Calculated properties

At the r2SCAN meta-GGA level, SrHf3As4 (space group P63/mmc) shows an EFG tensor eigenvalue V_zz for Sr of -4.53 ×10²¹ V/m², a Sr quadrupolar asymmetry parameter η_Q of 0.00, a Sr NQCC (absolute value) of 33.4 MHz and a maximum strontium nuclear quadrupole resonance (NQR) frequency of 5.57 MHz.
At the r2SCAN meta-GGA level, Ag3O2F2 (space group C2/m) shows an EFG tensor eigenvalue V_zz for O of 23.3 ×10²¹ V/m², an O quadrupolar asymmetry parameter η_Q of 0.10, an O NQCC (absolute value) of 14.4 MHz, a maximum oxygen nuclear quadrupole resonance (NQR) frequency of 4.31 MHz, an EFG tensor eigenvalue V_zz for F of -4.78 ×10²¹ V/m² and a F quadrupolar asymmetry parameter η_Q of 0.02.
According to r2SCAN+rVV10, TlLi2Br3 (space group P-4m2) has an EFG tensor eigenvalue V_zz for Li of 0.008 ×10²¹ V/m², a Li quadrupolar asymmetry parameter η_Q of 0.73, a Li NQCC (absolute value) of 0.0079 MHz, a maximum lithium nuclear quadrupole resonance (NQR) frequency of 0.0043 MHz, an EFG tensor eigenvalue V_zz for Tl of 0.118 ×10²¹ V/m² and a Tl quadrupolar asymmetry parameter η_Q of 0.00.
At the r2SCAN meta-GGA level, Al4Au5Ag (space group Immm) shows an EFG tensor eigenvalue V_zz for Ag of 1.00 ×10²¹ V/m².